{"compound": "PbCdSTe", "space_group": "R3m", "method": "r2SCAN meta-GGA", "cell volume V (hexagonal axes) [Å³]": 653.5, "number of atoms in the cell": 24, "volume per atom [Å³]": 27.23}
{"compound": "CdAg5", "space_group": "F-43m", "method": "r2SCAN-L", "cell volume V (24 atoms) [Å³]": 467.6}
{"compound": "MnBe3AlB", "space_group": "R3m", "method": "r2SCAN meta-GGA", "cell volume V (hexagonal axes) [Å³]": 154.3, "number of atoms in the cell": 18}
{"compound": "Au₄GePd₄", "space_group": "No. 139", "method": "r2SCAN meta-GGA", "cell volume V (Z = 2) [Å³]": 292.1}
{"compound": "CrMnAl", "space_group": "I4mm", "method": "HSE06 hybrid DFT", "cell volume V (Z = 2) [Å³]": 69.59}
{"compound": "AgAl₄Cu", "space_group": "No. 67", "method": "DFT (PBEsol)", "cell volume V [Å³]": 383.3, "number of formula units Z": 4, "volume per atom [Å³]": 15.97}
{"compound": "GeHf₈Si₇", "space_group": "No. 12", "method": "PET-MAD-S 1.6 (machine-learned potential)", "remark": "doubtful: it relaxed to a cell whose proportions differ from the given one's by over 8%", "cell volume V [Å³]": 568.2, "number of formula units Z": 2, "volume per atom [Å³]": 17.76}
{"compound": "BiCuS₂", "space_group": "No. 164", "method": "r2SCAN meta-GGA", "cell volume V (Z = 2) [Å³]": 177.5}
{"compound": "PdAs2", "space_group": "C2/c", "method": "DFT (PBEsol)", "cell volume V [Å³]": 232.7, "number of atoms in the cell": 12}
{"compound": "Fe7Ge", "space_group": "Im-3m", "method": "r2SCAN+rVV10", "cell volume V [Å³]": 189.0, "number of formula units Z": 2}
{"compound": "Cu₂GeNi₂Zn₃", "space_group": "No. 123", "method": "r2SCAN+rVV10", "cell volume V [Å³]": 96.32, "number of atoms in the cell": 8}
{"compound": "CdS₂Sn", "space_group": "No. 99", "method": "DFT-LDA", "cell volume V [Å³]": 90.40, "number of atoms in the cell": 4}
{"compound": "In₃NP₂", "space_group": "No. 156", "method": "DFT (PBEsol)", "cell volume V (6 atoms) [Å³]": 131.0}
{"compound": "CsCl-type IK", "method": "DFT (PBE)", "cell volume V (2 atoms) [Å³]": 81.80}
{"compound": "CuPd₅Sc₂", "space_group": "No. 55", "method": "r2SCAN meta-GGA", "cell volume V [Å³]": 244.5, "number of atoms in the cell": 16, "volume per atom [Å³]": 15.28}
{"compound": "As₄CaCo₄Sr", "space_group": "No. 97", "method": "PET-OMat-S (machine-learned potential)", "remark": "doubtful: it relaxed to a cell whose proportions differ from the given one's by over 8%", "cell volume V [Å³]": 369.0, "number of formula units Z": 2}
{"compound": "rock-salt InN", "space_group": "Fm-3m", "method": "r2SCAN meta-GGA", "cell volume V [Å³]": 101.3, "number of formula units Z": 4}
{"compound": "NiCo2Ir2ZnGa2", "space_group": "P4mm", "method": "BEEF-vdW", "cell volume V (8 atoms) [Å³]": 103.5}
{"compound": "NbO₆SnTa", "space_group": "No. 5", "method": "r2SCAN meta-GGA", "cell volume V [Å³]": 467.8, "number of atoms in the cell": 36}
{"compound": "C₂HfN₂Ti₅", "space_group": "No. 5", "method": "r2SCAN meta-GGA", "cell volume V [Å³]": 240.7, "number of atoms in the cell": 20}
{"compound": "Hf2ZrN", "space_group": "Cmmm", "method": "r2SCAN meta-GGA", "cell volume V [Å³]": 141.2, "number of atoms in the cell": 8}
{"compound": "AlHKSb", "space_group": "No. 160", "method": "r2SCAN meta-GGA", "cell volume V (hexagonal axes) [Å³]": 313.6, "number of atoms in the cell": 12}
{"compound": "CsH₆IrKRb", "space_group": "No. 216", "method": "r2SCAN meta-GGA", "cell volume V (40 atoms) [Å³]": 669.0}
{"compound": "NbMo3Se6Te2", "space_group": "P3m1", "method": "rev-vdW-DF2", "cell volume V (12 atoms) [Å³]": 263.7}
{"compound": "Cd₇Se₈Zn", "space_group": "No. 156", "method": "Stillinger-Weber (force field)", "cell volume V [Å³]": 431.8, "number of formula units Z": 1}
{"compound": "C₂N₃Nb₄Ti", "space_group": "No. 166", "method": "DFT (PBEsol)", "cell volume V (hexagonal axes) [Å³]": 317.4, "number of atoms in the cell": 30}
{"compound": "Fe₂H₁₂Li₂LuY", "space_group": "No. 122", "method": "r2SCAN meta-GGA", "cell volume V (72 atoms) [Å³]": 565.9}
{"compound": "Au₂Cu₃La₂", "space_group": "No. 12", "method": "r2SCAN meta-GGA", "cell volume V [Å³]": 298.2, "number of formula units Z": 2, "volume per atom [Å³]": 21.30}
{"compound": "Br₃CsPb", "space_group": "No. 167", "method": "DFT (PBEsol)", "cell volume V (hexagonal axes, Z = 6) [Å³]": 1183, "volume per atom [Å³]": 39.45}
{"compound": "La₃Si₂Zn", "space_group": "No. 63", "method": "r2SCAN+rVV10", "cell volume V [Å³]": 629.5, "number of atoms in the cell": 24}
{"compound": "Na12V4O15(O2)", "space_group": "P1", "method": "r2SCAN meta-GGA", "cell volume V (Z = 1) [Å³]": 472.9, "volume per atom [Å³]": 14.33}
{"compound": "Ge₂Ni₄PdPt₃Si₂", "space_group": "No. 107", "method": "DFT (PBEsol)", "cell volume V [Å³]": 310.6, "number of formula units Z": 2}